With PBE+D3(BJ), we obtain for a sheet of Bi3SbTe6 (Cm) (1 layer) a cleavage energy E_cl of 0.47 J m-2.
Calculations on a F_O center (site 4 of 5) in AlPb2TaO6 (#25) (x_F = 8.33%) with HSE06 yield a calculated widest DOS gap near the Fermi level E_F of 2.251 eV and a calculated E_LUMO − E_HOMO of 0.000 eV.
With PBEsol, we obtain for Sr2ZnP2 (#139) (remark: doubtful) a relative permittivity ε_r (electronic contribution, averaged over directions) of 7.664 and a directionally averaged long-wavelength refractive index of 2.768.
Calculations on Pb2PoTe (#166) with derived from perturbation theory for the dielectric response (r²SCAN) yield a largest principal refractive index of 5.33 and an average transverse effective charge of lead of 6.18 e.
With r²SCAN+D4, we obtain for SbOCl9 (R3) a magnetization M of 0.00 Bohr magnetons per atom.
Calculations on Ge, doped with 10^20.5 cm⁻³ Ga, grown at 750 °C with VASP (PBEsol) (remark: in holes, at the solubility limit) yield a base-10 logarithm of the doping limit per cm³ of 20.87.
Calculations on YOs2RhB2 (Cmmm) (no spin) with r2SCAN yield a density ρ of 12.40 g/cm^3, a cohesive energy of 6.88 eV/atom and a total DOS at the Fermi energy of 0.575 per eV per atom.
With r2SCAN, we obtain for W2CoP2 (#115) a G-modulus of 124 GPa and a Young's modulus E of 322 GPa.
With LDA, we obtain for YAgO2 (#194) an elastic stiffness coefficient c33 of 291.5 GPa, an elastic stiffness coefficient c44 of 8.76 GPa and a ν_VRH of 0.389.
Calculations on (NO2)BrF6 (nitryl hexafluorobromate) (#1) with r²SCAN+D4 yield a magnetization M of 0.00 Bohr magnetons per atom.
With r2SCAN, we obtain for Sr2Ti2O5 (#131) a calculated E_gap of 0.00 eV.
Calculations on LiSnSe2 (#164) with r²SCAN+rVV10 yield a V/N of 22.1 Å³/atom.
Calculations on ZrCS (#12) with r2SCAN yield a mean density of states in a window of roughly ±0.2 eV centred on E_F of 0.223 states/eV per atom.
With PBE+D3(BJ), we obtain for a two-dimensional crystal of ordered BiSbSe0.5Te2.5 (#8) (1L nanosheet) a cleavage energy E_cl of 0.45 J m-2.
Calculations on Ca2Pt9B6 (P6/mmm) with r2SCAN yield a V/N of 15.0 Å³/atom.
Calculations on LiScMo2O8 (#164) with r2SCAN yield an optical permittivity ε_opt of 3.59, a frequency of the lowest-lying optic mode at the zone centre of -35 cm⁻¹ and a frequency of the highest optical mode at the Γ point (LO–TO splitting included) of 1019 cm⁻¹.
Calculations on HfBe4Zn (#187) with PBE yield a minimum plasma frequency over all directions of 3.30 eV, a maximum plasma frequency over all directions of 3.50 eV, a v_F (rms) of 4.04 10⁵ m/s, a product of bulk resistivity and electron mean free path of 20.7 10⁻¹⁶ Ω m², a ρ × λ (best axis) of 20.1 10⁻¹⁶ Ω m² and a ρ_0λ along the worst transport axis of 22.0 10⁻¹⁶ Ω m².
Calculations on Eu2Pd5AuH (#38) with r2SCAN yield an E_form of -0.59 eV/atom.
Calculations on double perovskite La2MnFeO6 (#14) with r²SCAN+U yield a maximum local magnetic moment of 3.91 Bohr magnetons, a saturation magnetic polarisation J_s of 0.00 T and an E(lowest non-FM order) − E(FM) of -84 meV per magnetic atom.
Calculations on P/S co-doped ZnTe (P: 10^18.9 cm⁻³, S: 10^17.5 cm⁻³, growth temperature: 900 °C, anion share: 0.2) with VASP (PBEsol with hybrid band edges) yield a log10 hole carrier concentration (cm-3) of 18.89, a log₁₀ of the charge carried by compensating defects in e per cm³ of 17.3 and a chemical potential excess over saturation of -0.135 eV.
Calculations on wurtzite boron phosphide (under uniaxial strain of +2% in the [0001] direction) with RPBE yield an E_strained − E_unstrained of 6.091 meV/atom and a uniaxial stress (tension positive) of 8.124 GPa.
Calculations on 1T-tin disulfide ((0001) in-plane biaxial strain of -1%) with r²SCAN+D3(BJ) (remark: doubtful) yield a hole conductivity effective mass (directional harmonic mean) of 1.596 m_e.
Calculations on AuGaBr4 (#20) with HSE06 yield a calculated E_g (direct) of 4.22 eV.
Calculations on LiCo3O5 (#2) with r²SCAN+U yield a density ρ of 5.35 g/cm^3 and an E_hull (compound itself excluded from the hull) of 70 meV/atom.
Calculations on Sc2ZrS4 (#65) with r2SCAN yield an E_form of -2.07 eV/atom.
Calculations on CsTlI2 (#123) with r²SCAN+rVV10 yield a density ρ of 5.90 g/cm^3, an E_hull (compound itself excluded from the hull) of 20 meV/atom and a cohesive energy of 2.73 eV/atom.
With r2SCAN, we obtain for LuSCl (#59) an E_form of -2.44 eV/atom.
With r2SCAN, we obtain for KBa2NPo (#63) an E_form of -1.02 eV/atom.
Calculations on KMoO3 (#221) (wavelength: 633, thickness: 10) with PBEsol, for the best-conducting or the mean polarisation yield an energy ħω_pl of the lowest plasma resonance (highest-conductivity or mean polarisation) of 2.07 eV.
Calculations on LaRh3Ge2 (#191) with r2SCAN yield a density ρ of 9.33 g/cm^3, an E_hull (compound itself excluded from the hull) of -21 meV/atom and a total DOS at the Fermi energy of 0.25 per eV per atom.
With r²SCAN+rVV10, we obtain for B33 ZrNi a density ρ of 7.60 g/cm^3, an E_hull (compound itself excluded from the hull) of -65 meV/atom, a cohesive energy of 5.90 eV/atom and a total DOS at the Fermi energy of 0.48 per eV per atom. In the lab, it shows a cohesive energy of 5.88 eV per atom (B33 (CrB type)).
With r²SCAN+rVV10, we obtain for RaZnSbP (#129) a spectral width of the hyperbolic region of 1.09 eV, a chroma of 12, a lightness in CIE L*a*b* colour space of 59, an a* of 10, a CIE b* of -7 and a minimum plasma energy over polarizations of 1.08 eV.